crystal	space group	theory	result
La<sub>2</sub>O<sub>5</sub>Sr<sub>2</sub>	Cmce	r2SCAN meta-GGA	mean vibrational wavenumber of the Sr sublattice 137 cm-1; mean vibrational wavenumber of the La sublattice 141 cm-1; mean vibrational wavenumber of the O sublattice 309 cm-1
Ag6(PF6)F6	R-3	r2SCAN meta-GGA	mean vibrational wavenumber of the Ag sublattice 88 cm-1; mean vibrational wavenumber of the P sublattice 596 cm-1; mean vibrational wavenumber of the F sublattice 288 cm-1
CdI<sub>2</sub> (cadmium iodide)	R-3m	r2SCAN+rVV10	mean vibrational wavenumber of the Cd sublattice 83 cm-1; mean vibrational wavenumber of the I sublattice 78 cm-1
AgScP2O7	P21/c	r2SCAN meta-GGA	mean vibrational wavenumber of the Ag sublattice 66 cm-1; mean vibrational wavenumber of the Sc sublattice 289 cm-1; mean vibrational wavenumber of the P sublattice 639 cm-1; mean vibrational wavenumber of the O sublattice 510 cm-1
YP5	P21/m	r2SCAN meta-GGA	mean vibrational wavenumber of the Y sublattice 143 cm-1; mean vibrational wavenumber of the P sublattice 302 cm-1
Ca<sub>6</sub>O<sub>8</sub>Ru	Fm-3m	r2SCAN meta-GGA	mean vibrational wavenumber of the Ca sublattice 238 cm-1; mean vibrational wavenumber of the Ru sublattice 233 cm-1; mean vibrational wavenumber of the O sublattice 385 cm-1
NaHSO<sub>4</sub>·H<sub>2</sub>O	Cc	r2SCAN meta-GGA	mean vibrational wavenumber of the Na sublattice 180 cm-1; mean vibrational wavenumber of the H sublattice 1683 cm-1; mean vibrational wavenumber of the S sublattice 671 cm-1; mean vibrational wavenumber of the O sublattice 474 cm-1
I<sub>6</sub>RuZr	P31m	r2SCAN+rVV10	mean vibrational wavenumber of the Zr sublattice 157 cm-1; mean vibrational wavenumber of the Ru sublattice 168 cm-1; mean vibrational wavenumber of the I sublattice 91 cm-1